First-principles data

Mo₂IrB₂ (Pnnm)
functional: DFT (r2SCAN)
volume of the unit cell (Z = 4): 223.8 Å³

rutile-type VF₂
functional: r²SCAN+U
cell volume V (Z = 2): 75.06 Å³
volume per atom: 12.51 Å³

BaPbO₃ (R3m)
functional: hybrid DFT (HSE06)
cell volume (hexagonal axes, Z = 3): 233.7 Å³
volume per atom: 15.58 Å³

Al3GaP4 (P-43m)
functional: DFT (PBE)
unit cell volume (8 atoms): 168.2 Å³

Na₂InNbO₄ (I-42m)
functional: DFT (PBEsol)
cell volume: 258.8 Å³
number of formula units Z: 2
volume per atom: 16.18 Å³

CuAu-ordered GaInP₂ (P-4m2)
functional: GFN1-xTB (tight binding)
volume of the conventional unit cell: 96.24 Å³
number of formula units Z: 1
volume per atom: 24.06 Å³

Rb₃Au₃Sb₂ (R-3m)
functional: DFT (PBE)
unit cell volume (hexagonal axes): 842.9 Å³
number of atoms in the cell: 24

TaWRe₂P₄ (Fmm2)
functional: hybrid DFT (HSE06)
unit cell volume: 457.0 Å³
number of atoms in the cell: 32

GdScPd (P-62m)
functional: DFT (r2SCAN)
volume of the unit cell: 210.5 Å³
number of formula units Z: 3
volume per atom: 23.39 Å³

In17TcSe27 (P1)
functional: r²SCAN+rVV10
unit cell volume: 1175 Å³
number of formula units Z: 1

Zr4ZnC2Bi (P-6m2)
functional: DFT (PBEsol)
cell volume: 139.4 Å³
number of formula units Z: 1

CsSnI₃ (Pnma)
functional: r²SCAN+rVV10
volume of the conventional unit cell (20 atoms): 950.0 Å³
volume per atom: 47.50 Å³

Mg₂ScAl₃O₈ (Cm)
functional: optPBE-vdW
volume of the conventional unit cell (Z = 2): 262.9 Å³
volume per atom: 9.389 Å³

InGaN2 (R-3m)
functional: PET-OMAD-S (machine-learned potential)
cell volume (hexagonal axes): 132.1 Å³
number of formula units Z: 3

wurtzite ZnO (P6₃mc)
functional: PW91
cell volume V: 49.39 Å³
number of formula units Z: 2

TlGaO₂ (P-1)
functional: DFT (r2SCAN)
cell volume V: 183.4 Å³
number of formula units Z: 3